Ba2Ge3 (space group Cmcm) by DFT (r2SCAN) -> unscreened Drude plasma frequency ħω_p 3.16 eV, smallest principal value of unscreened ħω_p 1.23 eV, lowest volume plasmon energy Ep 11.20 eV, solar absorptivity of the opaque material 53 %, visible transmittance T_vis at a film thickness of 10 nm 38 %, spectral width of the indefinite-permittivity range 0.27 eV
ZrCuGa2 (space group P4/mmm) by DFT (r2SCAN) -> unscreened Drude plasma frequency ħω_p 5.11 eV, smallest principal value of unscreened ħω_p 4.85 eV, lowest volume plasmon energy Ep 14.95 eV, solar absorptivity of the opaque material 46 %, visible transmittance T_vis at a film thickness of 10 nm 23 %, spectral width of the indefinite-permittivity range 0.00 eV